{"compound": "CuBSSe", "space_group": "Cc", "method": "DFT-PBEsol", "lowest optical phonon at the zone centre (negative if imaginary) [cm⁻¹]": 86.77}
{"compound": "MgS", "space_group": "P42/mnm", "system": "(110) plane strained biaxially by -1%", "method": "DFT (r2SCAN)", "lowest optical phonon at the zone centre (negative if imaginary) [cm⁻¹]": 56.05, "mean lattice thermal conductivity at 300 K [W/(m K)]": 18.72, "lattice thermal conductivity across the c axis at 300 K [W/(m K)]": 16.69, "lattice thermal conductivity along the c axis at 300 K [W/(m K)]": 22.79, "mean lattice thermal conductivity at 300 K with a single isotope of each element [W/(m K)]": 19.34}
{"compound": "SrPd", "space_group": "R-3m", "method": "DFT-PBEsol", "lowest optical phonon at the zone centre (negative if imaginary) [cm⁻¹]": 71.77}
{"compound": "FrNa2AsS4", "space_group": "I-42m", "method": "r2SCAN+D3(BJ)", "lowest optical phonon at the zone centre (negative if imaginary) [cm⁻¹]": 39.89, "mean electronic relative permittivity": 3.626, "long-wavelength refractive index (mean over directions)": 1.904, "birefringence (extraordinary less ordinary index)": 0.019}
{"compound": "TiV2SiC4", "space_group": "P3m1", "system": "constrained to the TiMo2SiC4 lattice", "method": "hybrid DFT (HSE06)", "lowest optical phonon at the zone centre (negative if imaginary) [cm⁻¹]": 135.7}
{"compound": "In2GaAlAs4", "space_group": "P3m1", "method": "PET-OMAD-S (machine-learned potential)", "lowest optical phonon at the zone centre (negative if imaginary) [cm⁻¹]": 36.33}
{"compound": "PdSe2Br2Cl4", "space_group": "P-1", "system": "at 6 gigapascals", "method": "r2SCAN+D3(BJ)", "remark": "doubtful: the cells may differ in a second way, such as a distortion that only some of them made, so their differences needn't come from the stated change", "lowest optical phonon at the zone centre (negative if imaginary) [cm⁻¹]": 59.43}
{"compound": "Sr2CuO3", "space_group": "Immm", "method": "DFT (r2SCAN)", "lowest optical phonon at the zone centre (negative if imaginary) [cm⁻¹]": 120.0}